Calculations on GaIrTa (space group P6̄m2, hexagonal) with r²SCAN yield a Ta 5d electron count per atom (filled states) of 4.0, an EF-referenced center of mass of the occupied Ta 5d partial DOS of -2.81 eV, an Ir 5d electron count per atom (filled states) of 7.9, an EF-referenced center of mass of the occupied Ir 5d partial DOS of -3.39 eV, a Ga 4s electron count per atom (filled states) of 1.1 and an EF-referenced center of mass of the occupied Ga 4s partial DOS of -7.50 eV.

Calculations on Au₆Ba₂SnZn (space group C2/m, monoclinic) with r²SCAN yield a Sn 5s electron count per atom (filled states) of 1.6, an EF-referenced center of mass of the occupied Sn 5s partial DOS of -7.77 eV, a Sn 5p electron count per atom (filled states) of 3.3 and an EF-referenced center of mass of the occupied Sn 5p partial DOS of -3.26 eV.

Calculations on CsTlThCl6 (space group P-31c) with r²SCAN+rVV10 yield a Cs 5p electron count per atom (filled states) of 6.0, an occupied Cs 5p band center relative to the valence band maximum of -6.19 eV, a Tl 6s electron count per atom (filled states) of 2.0, an occupied Tl 6s band center relative to the valence band maximum of -2.72 eV, a Tl 6p electron count per atom (filled states) of 0.6 and a Th 6d electron count per atom (filled states) of 2.0.

Calculations on Ca₂Ga₄Pd₃Si (space group P4̄m2, tetragonal) with r²SCAN yield a Si 3p electron count per atom (filled states) of 2.9 and an EF-referenced center of mass of the occupied Si 3p partial DOS of -3.75 eV.

Calculations on LaRhSn₃ (space group P2/m, monoclinic) with r²SCAN yield a Sn 5s electron count per atom (filled states) of 1.4, an EF-referenced center of mass of the occupied Sn 5s partial DOS of -7.51 eV, a Sn 5p electron count per atom (filled states) of 2.6 and an EF-referenced center of mass of the occupied Sn 5p partial DOS of -2.74 eV.

Calculations on CdMn₂O₆Sn (space group R3, rhombohedral) with r²SCAN+U yield a Cd 4d electron count per atom (filled states) of 9.9, an occupied Cd 4d band center relative to the valence band maximum of -7.49 eV, a Mn 3d electron count per atom (filled states) of 4.9, an occupied Mn 3d band center relative to the valence band maximum of -3.79 eV, a Sn 5s electron count per atom (filled states) of 0.6 and an occupied Sn 5s band center relative to the valence band maximum of -7.38 eV.

Calculations on InSrZn₃ (space group I4mm, tetragonal) with r²SCAN yield a Zn 3d electron count per atom (filled states) of 10, an EF-referenced center of mass of the occupied Zn 3d partial DOS of -7.37 eV, an In 5s electron count per atom (filled states) of 1.6, an EF-referenced center of mass of the occupied In 5s partial DOS of -5.57 eV, an In 5p electron count per atom (filled states) of 3.4 and an EF-referenced center of mass of the occupied In 5p partial DOS of -2.13 eV.

Calculations on Ba₂Ir₂NSn₂ (space group C2/m, monoclinic) with r²SCAN yield a Ba 5p electron count per atom (filled states) of 6.0, an EF-referenced center of mass of the occupied Ba 5p partial DOS of -13.72 eV, an Ir 5d electron count per atom (filled states) of 7.9, an EF-referenced center of mass of the occupied Ir 5d partial DOS of -2.95 eV, a Sn 5s electron count per atom (filled states) of 1.6 and an EF-referenced center of mass of the occupied Sn 5s partial DOS of -7.52 eV.

Calculations on MgZn5 (space group Cmmm) with r²SCAN yield a Zn 3d electron count per atom (filled states) of 10 and an EF-referenced center of mass of the occupied Zn 3d partial DOS of -7.80 eV.

With r²SCAN, we obtain for AlBa₂Pd₂ (space group C2/c, monoclinic) a Ba 5p electron count per atom (filled states) of 6.0, an EF-referenced center of mass of the occupied Ba 5p partial DOS of -14.01 eV, a Pd 4d electron count per atom (filled states) of 9.5, an EF-referenced center of mass of the occupied Pd 4d partial DOS of -3.03 eV, an Al 3p electron count per atom (filled states) of 2.6 and an EF-referenced center of mass of the occupied Al 3p partial DOS of -2.04 eV.

Calculations on Ni₅ScSn₅Zr₄ (space group R3m, rhombohedral) with r²SCAN yield a Sc 3d electron count per atom (filled states) of 1.8, an EF-referenced center of mass of the occupied Sc 3d partial DOS of -1.52 eV, a Zr 4d electron count per atom (filled states) of 3.1, an EF-referenced center of mass of the occupied Zr 4d partial DOS of -1.86 eV, a Ni 3d electron count per atom (filled states) of 8.9 and an EF-referenced center of mass of the occupied Ni 3d partial DOS of -1.80 eV.

With r²SCAN, we obtain for Ir₂MnZr₃ (space group P4/mmm, tetragonal) a Zr 4d electron count per atom (filled states) of 3.0, an EF-referenced center of mass of the occupied Zr 4d partial DOS of -2.82 eV, a Mn 3d electron count per atom (filled states) of 5.6, an EF-referenced center of mass of the occupied Mn 3d partial DOS of -2.54 eV, an Ir 5d electron count per atom (filled states) of 8.0 and an EF-referenced center of mass of the occupied Ir 5d partial DOS of -3.47 eV.

Calculations on InRh₅Sc₄ (space group P4/mmm, tetragonal) with r²SCAN yield an In 5p electron count per atom (filled states) of 2.1 and an EF-referenced center of mass of the occupied In 5p partial DOS of -3.81 eV.

With r²SCAN+rVV10, we obtain for Ta3Te4S2 (space group P3m1) a Ta 5d electron count per atom (filled states) of 4.0, an EF-referenced center of mass of the occupied Ta 5d partial DOS of -2.64 eV, a Te 5s electron count per atom (filled states) of 1.8, an EF-referenced center of mass of the occupied Te 5s partial DOS of -11.10 eV, a Te 5p electron count per atom (filled states) of 4.2 and an EF-referenced center of mass of the occupied Te 5p partial DOS of -2.84 eV.

With r²SCAN, we obtain for GeLaPPd₂ (space group I4mm, tetragonal) a La 5d electron count per atom (filled states) of 2.1, an EF-referenced center of mass of the occupied La 5d partial DOS of -2.83 eV, a La 4f electron count per atom (filled states) of 0.2, an EF-referenced center of mass of the occupied La 4f partial DOS of -2.21 eV, a Pd 4d electron count per atom (filled states) of 9.3 and an EF-referenced center of mass of the occupied Pd 4d partial DOS of -3.45 eV.

Calculations on bromophenylboronic acid (C₆H₆BBrO₂) (space group P1̄, triclinic) with r²SCAN+rVV10 yield a C 2p electron count per atom (filled states) of 2.9, an occupied C 2p band center relative to the valence band maximum of -4.24 eV, a H 1s electron count per atom (filled states) of 0.6, an occupied H 1s band center relative to the valence band maximum of -5.93 eV, a B 2p electron count per atom (filled states) of 1.3 and an occupied B 2p band center relative to the valence band maximum of -5.32 eV.

Calculations on Ba2Zr6PCl17 (space group I4/m) with r²SCAN+rVV10 yield a Cl 3p electron count per atom (filled states) of 5.5 and an occupied Cl 3p band center relative to the valence band maximum of -5.70 eV.

With r²SCAN, we obtain for AgF₆RbTi (space group P312, trigonal) a F 2p electron count per atom (filled states) of 5.6 and an occupied F 2p band center relative to the valence band maximum of -3.74 eV.

With r²SCAN, we obtain for F₇GeYb (space group P2₁, monoclinic) an Yb 5d electron count per atom (filled states) of 0.9, an occupied Yb 5d band center relative to the valence band maximum of -3.66 eV, an Yb 4f electron count per atom (filled states) of 13, an occupied Yb 4f band center relative to the valence band maximum of -1.07 eV, a Ge 4s electron count per atom (filled states) of 0.5 and an occupied Ge 4s band center relative to the valence band maximum of -8.15 eV.

Calculations on Ba₈Cu₂Rh (space group C2/m, monoclinic) with r²SCAN+rVV10 yield a Ba 5p electron count per atom (filled states) of 6.0, an EF-referenced center of mass of the occupied Ba 5p partial DOS of -14.38 eV, a Rh 4d electron count per atom (filled states) of 9.1, an EF-referenced center of mass of the occupied Rh 4d partial DOS of -2.07 eV, a Cu 3d electron count per atom (filled states) of 9.9 and an EF-referenced center of mass of the occupied Cu 3d partial DOS of -2.88 eV.

With r²SCAN, we obtain for silver metavanadate (AgVO₃) (space group R3̄, rhombohedral) an Ag 4d electron count per atom (filled states) of 9.8, an occupied Ag 4d band center relative to the valence band maximum of -1.82 eV, a V 3d electron count per atom (filled states) of 2.9, an occupied V 3d band center relative to the valence band maximum of -4.14 eV, an O 2p electron count per atom (filled states) of 4.8 and an occupied O 2p band center relative to the valence band maximum of -3.56 eV.

Calculations on Cu3TaTe2Se2 (space group Cmm2) with r²SCAN+rVV10 yield a Cu 3d electron count per atom (filled states) of 9.7, an occupied Cu 3d band center relative to the valence band maximum of -2.52 eV, a Ta 5d electron count per atom (filled states) of 4.1, an occupied Ta 5d band center relative to the valence band maximum of -3.09 eV, a Te 5s electron count per atom (filled states) of 1.8 and an occupied Te 5s band center relative to the valence band maximum of -11.40 eV.

Calculations on AgAlSc (space group P6₃/mmc, hexagonal) with r²SCAN yield a Sc 3d electron count per atom (filled states) of 1.8, an EF-referenced center of mass of the occupied Sc 3d partial DOS of -1.82 eV, an Ag 4d electron count per atom (filled states) of 9.7, an EF-referenced center of mass of the occupied Ag 4d partial DOS of -5.62 eV, an Al 3p electron count per atom (filled states) of 2.7 and an EF-referenced center of mass of the occupied Al 3p partial DOS of -2.49 eV.

With r²SCAN, we obtain for EuGeO₈P₂ (space group C2/m, monoclinic) a Ge 4p electron count per atom (filled states) of 0.6, an occupied Ge 4p band center relative to the valence band maximum of -10.21 eV, a P 3p electron count per atom (filled states) of 0.9, an occupied P 3p band center relative to the valence band maximum of -9.60 eV, an O 2p electron count per atom (filled states) of 4.6 and an occupied O 2p band center relative to the valence band maximum of -7.22 eV.

Calculations on Ge₂In₃PdY₃ (space group P6̄2m, hexagonal) with r²SCAN yield an Y 4d electron count per atom (filled states) of 2.1, an EF-referenced center of mass of the occupied Y 4d partial DOS of -2.57 eV, a Pd 4d electron count per atom (filled states) of 9.3, an EF-referenced center of mass of the occupied Pd 4d partial DOS of -3.79 eV, an In 5s electron count per atom (filled states) of 1.0 and an EF-referenced center of mass of the occupied In 5s partial DOS of -6.41 eV.

With r²SCAN, we obtain for SrAu3Zn (space group I4mm) an Au 5d electron count per atom (filled states) of 9.8, an EF-referenced center of mass of the occupied Au 5d partial DOS of -4.55 eV, a Zn 3d electron count per atom (filled states) of 10 and an EF-referenced center of mass of the occupied Zn 3d partial DOS of -7.63 eV.

Calculations on AuPd₅Sb (space group P4/mmm, tetragonal) with r²SCAN yield a Sb 5p electron count per atom (filled states) of 3.1 and an EF-referenced center of mass of the occupied Sb 5p partial DOS of -4.43 eV.

With r²SCAN, we obtain for AgO₆UV (space group P2₁/c, monoclinic) an Ag 4d electron count per atom (filled states) of 9.9, an occupied Ag 4d band center relative to the valence band maximum of -0.95 eV, a U 6d electron count per atom (filled states) of 1.6, an occupied U 6d band center relative to the valence band maximum of -3.96 eV, a U 5f electron count per atom (filled states) of 2.5 and an occupied U 5f band center relative to the valence band maximum of -2.27 eV.

Calculations on tantalum hemicarbide (Ta₂C) (space group Pnnm, orthorhombic) with r²SCAN yield a Ta 5d electron count per atom (filled states) of 3.9, an EF-referenced center of mass of the occupied Ta 5d partial DOS of -2.91 eV, a C 2p electron count per atom (filled states) of 3.3 and an EF-referenced center of mass of the occupied C 2p partial DOS of -4.60 eV.

Calculations on Pt₅Sc₆Zn (space group Immm, orthorhombic) with r²SCAN yield a Sc 3d electron count per atom (filled states) of 1.9, an EF-referenced center of mass of the occupied Sc 3d partial DOS of -2.77 eV, a Pt 5d electron count per atom (filled states) of 9.0, an EF-referenced center of mass of the occupied Pt 5d partial DOS of -3.80 eV, a Zn 3d electron count per atom (filled states) of 9.9 and an EF-referenced center of mass of the occupied Zn 3d partial DOS of -7.48 eV.

Calculations on FeGa (space group R3̄m, rhombohedral) with r²SCAN yield a Fe 3d electron count per atom (filled states) of 6.8, an EF-referenced center of mass of the occupied Fe 3d partial DOS of -2.79 eV, a Ga 4s electron count per atom (filled states) of 1.2, an EF-referenced center of mass of the occupied Ga 4s partial DOS of -7.05 eV, a Ga 4p electron count per atom (filled states) of 2.4 and an EF-referenced center of mass of the occupied Ga 4p partial DOS of -4.24 eV.

Calculations on Ir₅RuY₆ (space group Immm, orthorhombic) with r²SCAN yield an Y 4d electron count per atom (filled states) of 2.1, an EF-referenced center of mass of the occupied Y 4d partial DOS of -2.62 eV, a Ru 4d electron count per atom (filled states) of 7.5, an EF-referenced center of mass of the occupied Ru 4d partial DOS of -1.64 eV, an Ir 5d electron count per atom (filled states) of 8.1 and an EF-referenced center of mass of the occupied Ir 5d partial DOS of -2.48 eV.